Calculations on AlCoFeTa [F-43m] with r²SCAN yield a wavelength of the dip in reflectivity of 670 nm and a reflectance R(λ_dip) of 45 %.